Simulation summary

r2SCAN run on Sc2Co2Sn (Immm) finished: mean net atomic charge of Sc from Bader analysis = 1.50 e, mean net atomic charge of Co from Bader analysis = -1.09 e, mean net atomic charge of Sn from Bader analysis = -0.83 e
r²SCAN+U run on Sr₃NiGe₂O₈ (#164) finished: oxygen 2p occupation number per atom = 5.2, oxygen 2p band centre (filled states only, valence band top at zero) = -1.87 eV
r²SCAN+U run on YScCr₂O₈ (#22) finished: average vibrational frequency of the yttrium atoms = 188 cm-1, average vibrational frequency of the scandium atoms = 202 cm-1, average vibrational frequency of the chromium atoms = 398 cm-1, average vibrational frequency of the oxygen atoms = 415 cm-1
r²SCAN+rVV10 run on K₂Hg₃Te₂ (#12) finished: average volume per atom = 31.3 Å³ per atom
r2SCAN run on Rh₂Pt₃Zn₃ (#10) finished: average volume per atom = 14.1 Å³ per atom
r2SCAN run on Ti₄Rh₅Al (#123) finished: ρλ along the worst axis = 10.2 ×10⁻¹⁶ Ω m²
r²SCAN+D3(BJ)-ATM run on TaNbMoS₅Se (#1) finished: heat of formation = -1.14 eV per atom
HSE06+SOC run on Mg₂Sn₂As₃P (#5) finished: thermoelectric power of the undoped crystal at 900 K with density-of-states scattering = -814 uV/K
r2SCAN run on V3SiS6 (P63/mcm) finished: me* (DOS) = 2.3 m0, effective conduction band density of states (300 K) = 8.8e+19 per cm³, gap to the next-higher conduction band in the same spin channel = 0.32 eV, hole effective mass mp* = 2.4 m0, m*_DOS,h = 7.5 m0, 300 K effective density of valence-band states NV = 5.1e+20 per cm³
r2SCAN run on HoAl3 (Pm-3m) finished: free-carrier plasma frequency = 6.17 eV, root-mean-square Fermi velocity = 10.2 ×10⁵ m/s, bulk resistivity × electron mean free path = 14.0 ×10⁻¹⁶ Ω m²
r2SCAN run on MoMnP (#62) finished: electronic DOS at the Fermi energy = 0.45 per eV per atom
r2SCAN run on Ba3V0.5As1.5O8 (R-3m), random alloy finished: average V–O nearest-neighbor distance = 1.71 Å, average As–O nearest-neighbor distance = 1.69 Å
r2SCAN run on Y₂Au₃Sn (#25) finished: yttrium 4d occupation number per atom = 2.1, EF-referenced center of mass of the occupied Y 4d partial DOS = -2.79 eV, gold 5d occupation number per atom = 9.6, EF-referenced center of mass of the occupied Au 5d partial DOS = -4.99 eV, tin 5s occupation number per atom = 1.4, EF-referenced center of mass of the occupied Sn 5s partial DOS = -7.95 eV
r2SCAN run on WFe₆Si (#123) finished: anisotropy field μ0H_A (self-consistent r2SCAN) = 5.6 T, κ (magnetic hardness, r2SCAN, self-consistent) = 1.40, theoretical limit of the maximum energy product (self-consistent r2SCAN) = 404 kJ/m³, magnetization μ_0M (r2SCAN) = 1.43 T
r²SCAN+rVV10 run on a-Al₂O₃-Nb₂O₅ (29 mol% Nb₂O₅, balance Al₂O₃) (remark: a learned potential made the glass; this method failed its lab check; its conductivities tend to be low) finished: Allen–Feldman thermal conductivity κAF at T = 100 K = 0.457 W/(m K), Allen–Feldman thermal conductivity κAF at T = 150 K = 0.696 W/(m K), Allen–Feldman thermal conductivity κAF at T = 200 K = 0.878 W/(m K), Allen–Feldman thermal conductivity κAF at T = 250 K = 1.01 W/(m K), Allen–Feldman thermal conductivity κAF at T = 400 K = 1.24 W/(m K), Allen–Feldman thermal conductivity κAF at T = 500 K = 1.32 W/(m K)
r2SCAN run on ZnInON (#26) finished: computed electronic band gap = 0.47 eV